Computed values

* LiSi2O2(AsO4) (C2/c): r²SCAN field gradient Vzz (Li) -0.043 ×10²¹ V/m², field gradient's asymmetry (Li) 0.02, quadrupole coupling size (Li) 0.042 MHz, highest NQR line (Li) 0.021 MHz, field gradient Vzz (Si) -2.51 ×10²¹ V/m², field gradient's asymmetry (Si) 0.38